Calculated properties

AlB2-type DyGa2 / r2SCAN / ε″ (interband, 0.5 eV) 9.5 / ε″ (interband, 0.75 eV) 8.4 / ε″ (interband, 1 eV) 7.0 / ε″ (interband, 1.25 eV) 10 / ε″ (interband, 1.5 eV) 16 / ε″ (interband, 2 eV) 13
RuSi (P21/c) / r2SCAN / ε″ (interband, 3 eV) 22 / ε″ (interband, 5 eV) 10
Pd6CuSn2 (P4_2/mnm, #136) / r2SCAN / ε″ (interband, 3 eV) 8.4 / ε″ (interband, 5 eV) 6.0
SrNiSb (C2/m, #12) / r²SCAN+rVV10 / ε″ (interband, 3 eV) 6.2 / ε″ (interband, 5 eV) 5.3
Ag2HgGeTe2Se2 (Fmm2, #42) / r²SCAN+rVV10 / ε″ (interband, 0.5 eV) 3.4 / ε″ (interband, 0.75 eV) 4.2 / ε″ (interband, 1 eV) 5.5 / ε″ (interband, 1.25 eV) 5.4 / ε″ (interband, 1.5 eV) 7.4 / ε″ (interband, 2 eV) 7.8
FeNi2Rh (I4/mmm, #139) / r2SCAN / ε″ (interband, 0.5 eV) 29 / ε″ (interband, 0.75 eV) 36 / ε″ (interband, 1 eV) 45 / ε″ (interband, 1.25 eV) 48 / ε″ (interband, 1.5 eV) 41 / ε″ (interband, 2 eV) 34
AlGe (Cmc2_1, #36) / r2SCAN / ε″ (interband, 3 eV) 24 / ε″ (interband, 5 eV) 9.6
Zr6CuP2 (P-62m) / r2SCAN / ε″ (interband, 3 eV) 13 / ε″ (interband, 5 eV) 11
Sc2PdIn (P4/mmm) / r2SCAN / ε″ (interband, 0.5 eV) 33 / ε″ (interband, 0.75 eV) 20 / ε″ (interband, 1 eV) 15 / ε″ (interband, 1.25 eV) 15 / ε″ (interband, 1.5 eV) 14 / ε″ (interband, 2 eV) 11
As3P (Pmm2, #25) / r2SCAN / ε″ (interband, 0.5 eV) 71 / ε″ (interband, 0.75 eV) 48 / ε″ (interband, 1 eV) 36 / ε″ (interband, 1.25 eV) 30 / ε″ (interband, 1.5 eV) 26 / ε″ (interband, 2 eV) 22
MoRhPdPt (P4mm, #99) / r2SCAN / ε″ (interband, 3 eV) 21 / ε″ (interband, 5 eV) 6.7
ZrCuAl (Imma, #74) / r2SCAN / ε″ (interband, 0.5 eV) 56 / ε″ (interband, 0.75 eV) 47 / ε″ (interband, 1 eV) 40 / ε″ (interband, 1.25 eV) 34 / ε″ (interband, 1.5 eV) 28 / ε″ (interband, 2 eV) 17